Simulation summary

| Compound | Symmetry | Theory | Remark | Result |
|---|---|---|---|---|
| inverse spinel SnCd₂O₄ | Imma, #74 | r²SCAN | no self-trapped carrier was found | electron self-trapping energy 0.00 eV |
| HoNaS₂ | R3̄m, #166 | r²SCAN | - | m_h (∥ ab) 0.74 m0; hole mass parallel to the c-axis 3.0 m0 |
| Sr4Pd2Pt | R-3m | r²SCAN | - | plasma frequency 2.51 eV; rms band velocity at the Fermi level 4.25 ×10⁵ m/s; resistivity–mean free path product (ρλ) 35.4 ×10⁻¹⁶ Ω m²; plasma frequency along the direction where it is lowest 2.49 eV; highest plasma frequency ω_p in any direction 2.54 eV; product of bulk resistivity and mean free path (ρ_0λ) along the optimal axis 34.4 ×10⁻¹⁶ Ω m² |
| NiPt₂YB | P4/mmm, #123 | BLYP | - | D(E) averaged from about 0.2 eV below to about 0.2 eV above E_F 0.641 states/eV per atom |